Computed values

- CdHg3Te4 in R3m, at 1.5 GPa: DFT (r2SCAN) lowest zone-centre optic mode frequency (negative when imaginary) 16.00 cm^-1
- MnNiSi₄ in #123: MACE-MPA-0 (machine-learned potential) lowest zone-centre optic mode frequency (negative when imaginary) 87.70 cm^-1
- ordered Ga₀.₅Al₀.₅Te in #187: vdW-DF2 lowest zone-centre optic mode frequency (negative when imaginary) 17.50 cm^-1
- Ca4CdAs in P4/mmm: DFT (PBEsol) lowest zone-centre optic mode frequency (negative when imaginary) 61.08 cm^-1, phonon contribution to the basal-plane electrical resistivity at 300 K 19.98 micro-ohm cm, e-ph resistivity at 300 K (I ∥ c) 71.92 micro-ohm cm, electron-phonon coupling constant λ 0.160, electron mean free path at 300 K 11.97 nm
- Sc4SiSe3 in I4/mmm, -1% uniaxial strain along [100]: DFT (r2SCAN) lowest zone-centre optic mode frequency (negative when imaginary) 100.8 cm^-1
- CaF2-type cobalt disilicide, +4.5% shear strain between [110] and [001]: hybrid DFT (HSE06) lowest zone-centre optic mode frequency (negative when imaginary) 325.9 cm^-1
- ordered Hg₀.₅Zn₀.₅Te in #122, at 1.5 GPa: DFT (r2SCAN) lowest zone-centre optic mode frequency (negative when imaginary) 24.46 cm^-1
- ordered Al₀.₂₅In₀.₇₅Te in #221: PET-OMat-S (machine-learned potential) lowest zone-centre optic mode frequency (negative when imaginary) 17.13 cm^-1
- Ba₂AgAuSb₂ in #7, +1% uniaxial strain along [100], other dimensions held: DFT (PBEsol) lowest zone-centre optic mode frequency (negative when imaginary) 42.71 cm^-1
- Pt₃Au₂Cu in #164, -1% uniaxial strain along [1-100]: SevenNet-l3i5 (machine-learned potential) lowest zone-centre optic mode frequency (negative when imaginary) 21.61 cm^-1
- CdAg₂TiS₄ in #82: DFT (PBEsol) lowest zone-centre optic mode frequency (negative when imaginary) 31.69 cm^-1, ⟨ε∞⟩ 8.738, static refractive index n(0) averaged over directions 2.956
- Cs₂SnBrI₃ in #71: DFT-LDA lowest zone-centre optic mode frequency (negative when imaginary) 19.26 cm^-1